TiMo2Fe2Ru4Zn2Sb (I4/mmm), double counting: fixed, bands: pbesol, kelvin: 600 by PBEsol+DMFT at 600 K with a fixed double counting → proportion of states on the magnetic ions at the poorer edge of the DMFT band gap, defined as 0 if the gap is absent or set by a broad band 0.00 %
Rb3SnBiSb2 (Cm) by r2SCAN+rVV10 → D(E_F) 0.029 per eV per atom
Cs2NaNbBr6 (Fm-3m, #225) by r2SCAN+rVV10 → electron effective mass m* 10.00 m₀
Sc2HfAl6 (P6/mmm, #191) by r²SCAN → average Bader volume of Sc 12.1 Å^3, average Bader volume of Hf 16.9 Å^3, average Bader volume of Al 20.0 Å^3
I4/mmm CaO2(001) deposited on F-43m BN(100) by r2SCAN+rVV10 → work of separation per unit area 3.14 J m⁻², minimum atom–atom distance between film and substrate 1.28 angstrom, interface dipole 0.337 eV
LiPrGe (P-62m, #189), conduction-band electrons by r2SCAN + SOC (remark: The undoped crystal's own electrons and holes change the coefficient by 10 μV/K or more up to 10¹⁹ per cm³ at 300 K, up to 10²⁰ at 600 K and up to 10²⁰ at 900 K, and the second set's often at heavier doping and lower temperature too. Those values hang on the overlap, and on giving electrons and holes the same relaxation time. r2SCAN can close a real gap. In the DFT code and without spin-orbit coupling, HSE06 gives these bands no gap) → thermopower at room temperature for a doping level of 1e+18 cm⁻³ -50 μV/K, thermopower at room temperature for a doping level of 1e+19 cm⁻³ -79 μV/K, thermopower at room temperature for a doping level of 1e+20 cm⁻³ -51 μV/K, thermopower at room temperature for a doping level of 1e+21 cm⁻³ -10 μV/K
HfAuZn2 (Cmcm, #63) by r²SCAN → Hf quadrupolar asymmetry parameter η_Q 0.98, main component V_zz of the EFG tensor at Zn 1.53 ×10²¹ V/m², Zn quadrupolar asymmetry parameter η_Q 0.18
Mg3VO4 (Pm-3m) by r2SCAN+U → bulk modulus 172 GPa
tiemannite (mercury selenide), -3% biaxial strain in the (111) plane by PET-OMat-S (machine-learned potential) → ΔE vs. the undeformed cell 13.74 meV atom⁻¹, average in-plane stress (σ_xx + σ_yy)/2 (tensile > 0) -2.345 GPa
KAsTeO6 (P312, #149) by r²SCAN → m* of holes parallel to the (001) plane 11 m₀, hole effective mass along [001] 30 m₀
(11-20)-oriented ordered Ta0.5Nb0.5C surface (R3m, #160), 9.3 Å film by r²SCAN → WF 3.9 eV
ordered TaAs0.5P0.5 (Pmc2_1, #26), on the lattice of Mo2AsP by r²SCAN → mean nearest-neighbour distance 2.471 angstrom, average Ta-site bond length (6 nearest neighbors) 2.551 angstrom
Zr8Al (I4/mmm, #139) by r²SCAN → G-modulus 39.6 GPa, Young's modulus of elasticity 104 GPa, lateral contraction ratio ν 0.32, D_calc 6.25 g/cm^3, hydrostatic bulk modulus 94.2 GPa, universal elastic anisotropy index 0.55
Mg3RhPt2In3 (P-62m, #189) by r²SCAN → calculated band-gap energy (incl. SOC) 0.00 eV
ZrMoN2 (Pnma, #62) by r²SCAN → formation energy -1.3 eV per atom
Mo on top of In2AsP(001) by r2SCAN with HSE06 band edges (remark: this method failed a lab check: a barrier's change between two contacts on one III–V crystal; this method failed a lab check: a barrier's change between two nitrides or other such compounds on Si or Ge) → electron injection barrier -0.0500 eV, hole injection barrier 0.801 eV
RbK2H2F (I4/mmm), +0.75% biaxial strain in the (001) plane by HSE → calculated band-gap energy 4.8 eV
Sc5MgGa3 (P63/mcm) by r²SCAN (remark: the magnetic order is undecided) → maximum atomic magnetic moment μ_max 0.28 μ_B, saturation magnetization 0.09 T, abs((N_↑ − N_↓)/(N_↑ + N_↓)) at E_F 66 %, energy of the lowest non-ferromagnetic order relative to the ferromagnetic state -1 meV per magnetic atom
CeOsSi (P4/nmm, #129) by r²SCAN → small-sphere absorption in water over the 400–700 nm range 14 μm²/μm³, small-sphere absorption in water over the 700–1350 nm range 5.9 μm²/μm³
B2 YIn (Pm-3m, #221) by r²SCAN → ε″ (interband, 3 eV) 11, ε″ (interband, 5 eV) 5.6
MnTiO3 (R3c), (11-26) surface by r2SCAN+U → surface formation energy 1.4 J m⁻²
Fm-3m Th(100) on Ibam SiS2(010) by r2SCAN+rVV10 → minimum atom–atom distance between film and substrate 2.72 angstrom, interface dipole -0.94 eV
(11-22)-oriented Ta3N surface (P6_322, #182) by r²SCAN → WF 3.9 eV
C18H34N4NiO14 (P-1, #2) by r2SCAN+rVV10 → density-of-states mass of conduction electrons 9.8 m₀, effective density of states for electrons at room temperature 7.7e+20 cm⁻³, ΔE to next CB (same spin) 0.17 eV, energy separation to the opposite-spin conduction band minimum 0.00 eV, valence-band density-of-states effective mass 13 m₀, N_v at room temperature 1.2e+21 cm⁻³
CaLa3Mn2TiNbO12 (P2_1, #4) by r2SCAN+U → maximum atomic magnetic moment μ_max 4.18 μ_B, saturation magnetization 0.00 T, energy of the lowest non-ferromagnetic order relative to the ferromagnetic state -5 meV per magnetic atom
ordered YIn0.8Ga0.2 (P4/mmm, #123) by r²SCAN → mean atomic volume 26 Å³ per atom
Ge(SeO3)2 (P21/c), holes by r2SCAN + SOC (remark: The holes are so heavy that they may hop rather than move in bands, which the calculation assumes) → thermopower at 600 K for a doping level of 1e+18 cm⁻³ 833 μV/K, thermopower at 600 K for a doping level of 1e+19 cm⁻³ 635 μV/K, thermopower at 600 K for a doping level of 1e+20 cm⁻³ 436 μV/K, thermopower at 600 K for a doping level of 1e+21 cm⁻³ 240 μV/K
MgBe2ZnS4 (P-42m, #111) by HSE → mean atomic volume 18 Å³ per atom
(001)-oriented Rb2TiBr4I2 surface (C2/m, #12), 12.4 Å film by HSE → surface formation energy 0.0 J m⁻²
In2Al2P3As (Amm2, #38) by r²SCAN → softest optical mode frequency at q = 0 (negative if unstable) 57.73 cm⁻¹, average lattice thermal conductivity at room temperature 28.30 W m-1 K-1, isotopically pure lattice thermal conductivity κ_pure at room temperature, averaged over x, y and z 28.37 W m-1 K-1
Ta2MoO8 (Cmm2, #35) by GGA-PBEsol → electron effective mass m* 0.64 m₀
I4_1md TaP(101) deposited on P6_3/mmc Mg(10-10), fit 3 by r2SCAN+rVV10 → work of separation per unit area 2.26 J m⁻², minimum atom–atom distance between film and substrate 2.44 angstrom, contact potential across the interface 1.98 eV